Calculated properties

Q: What does r2SCAN+rVV10 give for ThSbTe in P4/nmm?
A: The unit cell volume (Z = 2) is 179.0 Å³.

Q: What does DFT-LDA give for Ti2AlC MAX phase?
A: The unit cell volume is 106.4 Å³ and the number of atoms in the cell is 8.

Task: estimate the DFT (PBEsol) result for Al7NAs6 in R3m.
Answer: unit cell volume (hexagonal axes) 883.2 Å³, number of atoms in the cell 42 and volume per atom 21.03 Å³

Q: What does DFT (r2SCAN) give for Al7P2AsSb4 in R3m?
A: The unit cell volume (hexagonal axes) is 1083 Å³ and the number of atoms in the cell is 42.

Task: estimate the DFT (r2SCAN) result for SrCaFe2As2F2 in P4mm.
Answer: unit cell volume 139.1 Å³, number of atoms in the cell 8 and volume per atom 17.39 Å³

Q: What does DFT (r2SCAN) give for Ni6AlCu in C2/m?
A: The unit cell volume (Z = 2) is 173.9 Å³.

Q: What does SevenNet-l3i5 (machine-learned potential) give for calcium scandium niobium oxide (CaSc2NbO6) in R32?
A: The unit cell volume (hexagonal axes) is 382.5 Å³ and the number of atoms in the cell is 30.

Q: What does DFT (r2SCAN) give for cubic CsGeI3 in Pm-3m?
A: The unit cell volume (Z = 1) is 208.5 Å³.

Task: estimate the DFT (PBE) result for hafnium titanium niobium nitride (Hf2TiNbN4) in I-4m2.
Answer: unit cell volume (16 atoms) 177.1 Å³

Task: estimate the DFT (r2SCAN) result for scandium beryllium phosphide (Sc3Be8P8) in C2/m.
Answer: unit cell volume 561.3 Å³ and number of atoms in the cell 38

Task: estimate the DFT (r2SCAN) result for HfZrCS in P-6m2.
Answer: unit cell volume 121.5 Å³ and number of atoms in the cell 8

Q: What does DFT (r2SCAN) give for cesium bismuth rhenium oxide (CsBiRe2O8) in P-3m1?
A: The unit cell volume is 263.0 Å³, the number of atoms in the cell is 12 and the volume per atom is 21.92 Å³.

Task: estimate the DFT (PBEsol) result for GaInO3 in R-3.
Answer: unit cell volume (hexagonal axes) 333.7 Å³ and number of atoms in the cell 30

Q: What does rev-vdW-DF2 give for tin bromide (SnBr2) in Pnma?
A: The unit cell volume is 371.8 Å³ and the number of formula units Z is 4.

Task: estimate the TPSS result for hafnium zirconium oxide (Hf2Zr2O) in P-3m1.
Answer: unit cell volume (Z = 1) 92.59 Å³ and volume per atom 18.52 Å³

Q: What does DFT (PBEsol) give for Rb2AgRhF6 in Fm-3m?
A: The unit cell volume is 644.4 Å³ and the number of formula units Z is 4.

Task: estimate the MS2 result for Fe2Mo3O8 in P63mc.
Answer: unit cell volume (26 atoms) 287.3 Å³

Q: What does DFT (PBEsol) give for B4P3Sb in Amm2?
A: The unit cell volume (Z = 2) is 208.8 Å³.

Q: What does DFT (r2SCAN) give for the Zr-Pd-Pt-Sn compound Zr3PdPt2Sn3 in P3m1?
A: The unit cell volume (Z = 1) is 194.0 Å³.

Q: What does mBEEF give for Hf8Ir2AgAu in I4/mmm?
A: The unit cell volume (Z = 2) is 455.3 Å³ and the volume per atom is 18.97 Å³.

Q: What does DFT (PBEsol) give for cadmium magnesium selenide (Cd3MgSe4) in R3m?
A: The unit cell volume (hexagonal axes, 24 atoms) is 664.9 Å³ and the volume per atom is 27.71 Å³.

Q: What does N12 give for the Ta-Hf-Mo-Al compound TaHf2Mo3Al2 in C2?
A: The unit cell volume is 266.5 Å³ and the number of atoms in the cell is 16.

Q: What does AM05 give for C2Si3 in Cm?
A: The unit cell volume is 234.5 Å³, the number of atoms in the cell is 20 and the volume per atom is 11.72 Å³.

Q: What does r2SCAN+rVV10 give for the Na-Cd-In compound Na12Cd7In in Cm?
A: The unit cell volume is 1139 Å³ and the number of formula units Z is 2.